Calculated properties

Cs2Ni(PO4)(OH) (space group Cc) was studied in r2SCAN+U, where its cell volume (40 atoms) equals 702.8 Å³. TiP2S6 (space group Fdd2) was studied in revPBE, where its cell volume (72 atoms) equals 1979 Å³. BaZnSi (space group P63/mmc) was studied in DFT (r2SCAN), where its cell volume equals 161.3 Å³ and its number of formula units Z equals 2. Within r2SCAN+rVV10, ZnZrN2 (space group I41/amd) is found to have a cell volume (16 atoms) of 183.5 Å³ and a volume per atom of 11.47 Å³. InB2P2Sb (space group P3m1) was studied in HISS, where its cell volume (6 atoms) equals 107.2 Å³. Within DFT (r2SCAN), Ba4Mn2Ta2O11F (space group P42/mmc) is found to have a cell volume of 550.0 Å³ and a number of formula units Z of 2. Sn3C2Ge (space group I-4m2) was studied in DFT-PBE, where its cell volume equals 244.0 Å³ and its number of formula units Z equals 2. Within r2SCANh, W8Sb16O47S (space group P1) is found to have a cell volume (72 atoms) of 1044 Å³. Within DFT (r2SCAN), Dy3CrO6 (space group R-3) is found to have a cell volume (hexagonal axes) of 802.2 Å³, a number of formula units Z of 6 and a volume per atom of 13.37 Å³. GePBr (space group Pnma) was studied in DFT (r2SCAN), where its cell volume (12 atoms) equals 319.4 Å³ and its volume per atom equals 26.62 Å³. Within DFT (r2SCAN), CuGa2Te4 (space group I-4) is found to have a cell volume of 410.6 Å³, a number of atoms in the cell of 14 and a volume per atom of 29.33 Å³. Within DFT (r2SCAN), TaVW3 (space group Cmcm) is found to have a cell volume (Z = 4) of 313.6 Å³. Within DFT (r2SCAN), SrTlO6Cl (space group P312) is found to have a cell volume of 124.2 Å³ and a number of formula units Z of 1. Sc2GaAl5 (space group P4/mmm) was studied in DFT (r2SCAN), where its cell volume equals 135.6 Å³ and its number of formula units Z equals 1. Within DFT-PBEsol, IrNi11 (space group P-62m) is found to have a cell volume (Z = 1) of 129.4 Å³. Within PBE+D3(BJ), Sc4SeTe5 (space group Cm) is found to have a cell volume of 533.9 Å³, a number of formula units Z of 2 and a volume per atom of 26.69 Å³. ordered RbCl0.5Br0.5 (space group P4/mmm) was studied in DFT-PBE, where its cell volume equals 137.9 Å³ and its number of atoms in the cell equals 4. Fe2Co3Ni3 (space group Pmmm) was studied in MEAM (force field), where its cell volume (8 atoms) equals 89.88 Å³. TiGa8 (space group I4/mmm) was studied in PET-OMAD-S (machine-learned potential), where its cell volume (18 atoms) equals 297.9 Å³. CaLaAuSSe2 (space group Cmcm) was studied in DFT-PBEsol, where its cell volume (Z = 4) equals 572.5 Å³. Within r2SCAN+U, CuPt3O4 (space group Cmmm) is found to have a cell volume (16 atoms) of 198.1 Å³. HfSSe (space group P3m1) was studied in PET-MAD-S 1.6+D3(BJ) (machine-learned potential), where its cell volume (Z = 1) equals 70.93 Å³. TiTaO4 (space group I41md) was studied in hybrid DFT (HSE06), where its cell volume (Z = 4) equals 272.2 Å³. Ba2CuSe2I2 (space group I4/mmm) was studied in r2SCAN+rVV10, where its cell volume equals 445.5 Å³ and its number of atoms in the cell equals 14.